First-principles data

Calculations on Nb2N (diniobium nitride) in R-3m with HISS yield a volume of 13 Å³ per atom. Calculations on Gd3Y13O24 in C2 with r2SCAN meta-GGA yield a calculated least direct gap of 4.45 eV. With r2SCAN meta-GGA, we obtain for MgHf3N in Cmcm a quadrupole coupling size (N) of 0.451 MHz and a highest NQR line (N) of 0.344 MHz. Calculations on RbZnNpS3 in Cmcm with r²SCAN+rVV10 yield an energy above hull of 17 meV/atom, a cohesive energy of 4.37 eV/atom, a density of 5.07 g/cm³ and a formation energy with spin-orbit coupling of -1.555 eV/atom.